When monoclinic Br₄GaInK₂ (#10) is calculated with r2SCAN+rVV10, the avg. Bader charge (K) is 0.83 e, the avg. Bader charge (In) is 0.71 e, the avg. Bader charge (Ga) is 0.68 e and the avg. Bader charge (Br) is -0.76 e.

We ran r2SCAN meta-GGA on tetragonal BaCd₂Ge₂ (#139) and found that its avg. Bader charge (Ba) is 1.27 e, its avg. Bader charge (Cd) is 0.08 e and its avg. Bader charge (Ge) is -0.72 e.

When NiSc6Se5 (C2/m) is calculated with r2SCAN meta-GGA, the avg. Bader charge (Ni) is -2.43 e, the avg. Bader charge (Sc) is 1.60 e and the avg. Bader charge (Se) is -1.43 e.

We ran r2SCAN+rVV10 on trigonal Br₆HgRbTa (#163) and found that its avg. Bader charge (Rb) is 0.89 e, its avg. Bader charge (Hg) is 0.06 e, its avg. Bader charge (Ta) is 2.31 e and its avg. Bader charge (Br) is -0.54 e.

We ran r2SCAN meta-GGA on LiCuGa2S4 (I-4) and found that its avg. Bader charge (Li) is 0.88 e, its avg. Bader charge (Cu) is 0.54 e, its avg. Bader charge (Ga) is 1.32 e and its avg. Bader charge (S) is -1.01 e.

When hexagonal Cu₃ScZn₂ (#194) is calculated with r2SCAN meta-GGA, the avg. Bader charge (Sc) is 1.61 e, the avg. Bader charge (Cu) is -0.51 e and the avg. Bader charge (Zn) is -0.04 e.

When orthorhombic BaGa₄Pd (#51) is calculated with r2SCAN meta-GGA, the avg. Bader charge (Ba) is 1.21 e, the avg. Bader charge (Pd) is -0.97 e and the avg. Bader charge (Ga) is -0.06 e.

We ran r2SCAN meta-GGA on orthorhombic MgScZr₆ (#38) and found that its avg. Bader charge (Sc) is 1.12 e, its avg. Bader charge (Mg) is 1.35 e and its avg. Bader charge (Zr) is -0.41 e.

When monoclinic C₇H₃Li₂NO₄ (#15) is calculated with r2SCAN+rVV10, the avg. Bader charge (Li) is 0.90 e, the avg. Bader charge (C) is 0.65 e, the avg. Bader charge (O) is -1.33 e, the avg. Bader charge (N) is -1.35 e and the avg. Bader charge (H) is 0.10 e.

We ran r2SCAN meta-GGA on Ni3Cu (P63/mmc) and found that its avg. Bader charge (Ni) is -0.01 e and its avg. Bader charge (Cu) is 0.03 e.

When IrPdSn4 (P4/mmm) is calculated with r2SCAN meta-GGA, the avg. Bader charge (Ir) is -1.32 e, the avg. Bader charge (Pd) is -0.90 e and the avg. Bader charge (Sn) is 0.55 e.

We ran r2SCAN meta-GGA on tetragonal AlCo₄Ge₃La₂ (#115) and found that its avg. Bader charge (La) is 1.50 e, its avg. Bader charge (Co) is -0.60 e, its avg. Bader charge (Al) is 1.29 e and its avg. Bader charge (Ge) is -0.64 e.

We ran r2SCAN meta-GGA on tetragonal GeRh₂Zn₂ (#127) and found that its avg. Bader charge (Rh) is -0.61 e, its avg. Bader charge (Zn) is 0.43 e and its avg. Bader charge (Ge) is 0.36 e.

We ran r2SCAN+rVV10 on Fr2MgTe2 (Ibam) and found that its avg. Bader charge (Fr) is 0.76 e, its avg. Bader charge (Mg) is 1.59 e and its avg. Bader charge (Te) is -1.56 e.

When tetragonal InSb (indium antimonide) (#136) is calculated with r2SCAN+rVV10, the avg. Bader charge (In) is 0.54 e and the avg. Bader charge (Sb) is -0.54 e.

When Ni4Pt3 (Immm) is calculated with r2SCAN meta-GGA, the avg. Bader charge (Ni) is 0.36 e and the avg. Bader charge (Pt) is -0.47 e.